Simulation summary

r²SCAN predicts that CuNi4Ca2Ge3 (P-4m2, no. 115) has a heat of formation of -0.44 eV atom⁻¹.

r2SCAN+rVV10 gives PdV2Se6 (C2/m) a Drude plasma frequency of 1.88 eV, an rms Fermi velocity ⟨v_F²⟩^(1/2) of 3.28 ×10⁵ m/s, a product of resistivity and mean free path of 49.8 ×10⁻¹⁶ Ω m², a smallest intraband plasma frequency of 0.56 eV, a largest intraband plasma frequency of 2.89 eV and a resistivity–mean free path product along the best axis of 23.5 ×10⁻¹⁶ Ω m².

r²SCAN gives La3Cu2In9 (Immm) a perceptual lightness L* of 81, an a* of 0.00, a b* of 1 and a chroma (C*_ab) of 1.

r²SCAN predicts that SnRuMg (Fdd2, no. 43) has a per-atom electron population of the occupied Ru(4d) states of 7.8, an occupied Ru 4d band centre relative to E_F of -2.13 eV, a per-atom electron population of the occupied Sn(5s) states of 1.5, an occupied Sn 5s band centre relative to E_F of -8.24 eV, a per-atom electron population of the occupied Sn(5p) states of 3.0 and an occupied Sn 5p band centre relative to E_F of -3.74 eV.

r2SCAN+rVV10 predicts that InBiSe3 (Cmc21, no. 36) has an unsigned quadrupole coupling constant (QCC) of In of 153 MHz and a highest ν_NQR(In) of 25.4 MHz.

r2SCAN with HSE06 band edges predicts that a Ni3B contact to 6H-SiC(0001) (remark: this method failed its lab check) has an electron barrier height of 1.11 eV and a hole barrier height of 1.80 eV.

r²SCAN gives BeMnO3 (R-3c) a heat of formation of -2.26 eV atom⁻¹.

r2SCAN with HSE06 band edges gives Li on Mg's site in Mg2HfO4 (C2/m) (remark: further charges may be stable) a ZPL of the conduction-band-to-defect transition (initial charge state 0) of 4.13 eV, a reorganization energy for electron capture by the q = 0 defect of 1.41 eV, a mean phonon energy of the q → q − 1 electron-capture transition with q = 0 of 50 meV, a lower bound on the HR factor for electron capture at charge 0 of 28.0, a classical barrier for electron capture by multiphonon emission at a center of charge 0 of 1.31 eV and an E_em (radiative e⁻ capture, initial charge 0) of 2.72 eV.